Computed values

Compound	Symmetry	Case	Functional	Remark	Result
Ca5Mg4	I4/mmm	-	r2SCAN meta-GGA	-	density of electronic states at ε$_{F}$ 0.65 per eV per atom
C$_{13}$H$_{12}$F$_{3}$N$_{5}$	P-1	-	r2SCAN with spin–orbit coupling	-	hole-band spin splitting 0.00 meV; valence-band linear Rashba/Dresselhaus spin-splitting coefficient 0.00 eV Å; CB spin splitting 0.00 meV; CB spin-splitting coefficient α 0.00 eV Å
Ba2EuB6O12	R-3	-	r2SCAN meta-GGA	-	ΔE$_{f}$ -2.89 eV atom⁻¹
cubic PbTe (111) covered by hexagonal SrAs (10-10)	-	-	r2SCAN+rVV10	-	interfacial work of separation 0.972 J m⁻²; shortest nearest-neighbour distance across the interface 2.79 Å; interface dipole Δ -0.973 eV
amorphous In$_{17}$As$_{21}$Se$_{56}$S$_{6}$	-	-	r2SCAN+rVV10	a learned potential made the glass	electronic dielectric constant ε$_{el}$ 8.52; static dielectric constant 20.9
Cs$_{2}$AgBiF$_{6}$	Fm-3m	-	r2SCAN shifted to the HSE06 gap	-	photon energy hν at the 10 per micron onset of direct absorption 5.17 eV; absorption coefficient at 589 nm from direct transitions 0.00 per μm; ideal solar cell efficiency for a 0.5 μm thick absorber with direct absorption only 0.0 %
ordered GaI$_{0.5}$Br$_{0.5}$	C2/m	-0.8% biaxial strain in the (001) plane	HSE06+D3	-	theoretical electronic band gap 1.27 eV
CrRhO$_{4}$	Cmmm	-	r2SCAN meta-GGA	-	Curie temperature T$_{C}$ 378 K; magnetic ordering temperature in the mean-field approximation 534 K; asymptotic Curie temperature 534 K